| Formula | Symmetry | Case | Functional | (-1/-2) CTL above the VBM [eV] | (-1/-2) CTL below the CBM [eV] |
|---|---|---|---|---|---|
| Cu6TaNbSe8 | F-43m | Ta vacancy | r2SCAN with HSE06 band edges | 1.84 | 0.46 |